Within r²SCAN, NaCaLaH6 (P3) is found to have a single-axis rms displacement u_rms (Na, 298 K) of 0.224 Å, a single-axis rms displacement u_rms (Ca, 298 K) of 0.096 Å, a single-axis rms displacement u_rms (La, 298 K) of 0.085 Å and a single-axis rms displacement u_rms (H, 298 K) of 0.165 Å. Ga2Mg3Ca2 (C2/m, #12) was studied in r²SCAN, where its density of electronic states at ε_F equals 0.43 per eV per atom. Sr6YScB6O18 (R-3, #148) was studied in r²SCAN, where its effective mass of electrons equals 5.30 m_e. Within r²SCAN+rVV10 with HSE06 band edges, the TaN(110)–ML MoSSe (Se side down) interface (remark: this method failed a lab check: a barrier's change between two contacts, against spectra) is found to have an E_c − E_F at the interface of 0.572 eV and an E_F − E_v at the interface of 1.38 eV. Within r²SCAN, W2Ba3O9 (R-3c, #167) is found to have a slope of ω(P) for the highest-energy phonon of 3.3 cm-1/GPa, a Grueneisen coefficient of the highest-lying vibrational mode of 0.29, a lowest mode Grüneisen constant from 50 cm-1 upwards of -0.04 and a bulk modulus (K) of 76 GPa. A 2D slab of W2S3Te was studied in r²SCAN, where its cell parameter a equals 3.274 Å, its b equals 5.632 Å, its mean distance to the closest neighbouring atom equals 2.458 Å and its thickness d from the bottommost to the topmost atom equals 3.493 Å. SrBOF3 (P2_1/c, #14) was studied in r²SCAN, where its electron Fröhlich parameter α_e equals 4.50, its electron polaron stabilization energy equals 221 meV, its e⁻ polaron eff. mass equals 1.7 m_e and its average LO phonon energy equals 46 meV. Within HSE06 with spin–orbit coupling, holes in Hf2Pd2AlBi (I-42d) is found to have a thermopower S with 1e+18 carriers/cm³ at 600 K of 364 μV/K, a thermopower S with 1e+19 carriers/cm³ at 600 K of 485 μV/K, a thermopower S with 1e+20 carriers/cm³ at 600 K of 294 μV/K and a thermopower S with 1e+21 carriers/cm³ at 600 K of 114 μV/K. Within r²SCAN+rVV10, amorphous 76.1SiO2·8.7P2O5·15.2MgO (remark: a learned potential made the glass; this method failed its lab check; its conductivities tend to be low) is found to have a thermal conductivity (Allen-Feldman, 300 K) of 0.896 W/m·K and an α(300 K) of 0.500 mm²/s. Within r²SCAN with HSE06 band edges, the point defect Sr_Ag in InBi2AgS5 (Cmc2_1, #36) (in the growth that favours it most) is found to have a formation energy (E_F = E_g/2) of 1.17 eV. Within r²SCAN, Cu2NiMg4 (R-3m, #166) is found to have an interband part of Im ε(ω) at a photon energy of 0.5 eV of 55, an interband part of Im ε(ω) at a photon energy of 0.75 eV of 37, an interband part of Im ε(ω) at a photon energy of 1 eV of 40, an interband part of Im ε(ω) at a photon energy of 1.25 eV of 34, an interband part of Im ε(ω) at a photon energy of 1.5 eV of 26 and an interband part of Im ε(ω) at a photon energy of 2 eV of 16. AuCoSe2 (P63/mmc) was studied in HSE (remark: without LO-TO splitting), where its top zone-centre optical mode equals 337 1/cm.